Simulation summary

NaH2Sb3O9 (#2) by SevenNet-l3i5 (machine-learned potential) => unit cell volume (30 atoms) 414.1 Å³
alpha-strontium metasilicate by r2SCAN => unit-cell volume 894.0 Å³, number of formula units Z 12, volume per atom 14.90 Å³
MnPS4 (#12) by r²SCAN+rVV10 => unit cell volume (Z = 4) 496.1 Å³, volume per atom 20.67 Å³
NbAu2 (#191) by r2SCAN => cell volume V 51.62 Å³, number of formula units Z 1
ScMnGa (#129) by r2SCAN (remark: doubtful) => unit cell volume (6 atoms) 108.6 Å³, volume per atom 18.10 Å³
CuH2OCl (#51) by PBEsol => unit cell volume (Z = 2) 110.6 Å³, volume per atom 11.06 Å³
Mo2S3Se (#11) by GFN1-xTB (tight binding) (remark: doubtful: it relaxed to a cell whose proportions differ from the given one's by over 8%) => volume of the conventional unit cell 222.1 Å³, number of formula units Z 2, volume per atom 18.51 Å³
MgAl2C2 (#194) by r2SCAN => unit cell volume 122.5 Å³, number of formula units Z 2